{"formula": "BeGeN2", "sg": "I-42d", "case": "electrons", "xc": "HSE06+SOC", "thermoelectric power at 900 K and a carrier density of 1e+18 cm⁻³ [μV/K]": -603, "thermoelectric power at 900 K and a carrier density of 1e+19 cm⁻³ [μV/K]": -406, "thermoelectric power at 900 K and a carrier density of 1e+20 cm⁻³ [μV/K]": -217, "thermoelectric power at 900 K and a carrier density of 1e+21 cm⁻³ [μV/K]": -75}
{"formula": "Bi2Te3", "sg": "Fmm2", "case": "hole transport", "xc": "HSE06+SOC", "thermoelectric power at 900 K and a carrier density of 1e+18 cm⁻³ [μV/K]": -54, "thermoelectric power at 900 K and a carrier density of 1e+20 cm⁻³ [μV/K]": 177, "thermoelectric power at 900 K and a carrier density of 1e+21 cm⁻³ [μV/K]": 128}
{"formula": "LaTaS4", "sg": "I4_1/amd", "case": "hole transport", "xc": "r2SCAN+SOC", "thermoelectric power at 900 K and a carrier density of 1e+18 cm⁻³ [μV/K]": 746, "thermoelectric power at 900 K and a carrier density of 1e+19 cm⁻³ [μV/K]": 547, "thermoelectric power at 900 K and a carrier density of 1e+20 cm⁻³ [μV/K]": 350, "thermoelectric power at 900 K and a carrier density of 1e+21 cm⁻³ [μV/K]": 161}
{"formula": "SnGeO3", "sg": "R-3", "case": "free carriers (electrons)", "xc": "HSE06+SOC", "thermoelectric power at 900 K and a carrier density of 1e+18 cm⁻³ [μV/K]": -732, "thermoelectric power at 900 K and a carrier density of 1e+19 cm⁻³ [μV/K]": -534, "thermoelectric power at 900 K and a carrier density of 1e+20 cm⁻³ [μV/K]": -335, "thermoelectric power at 900 K and a carrier density of 1e+21 cm⁻³ [μV/K]": -140}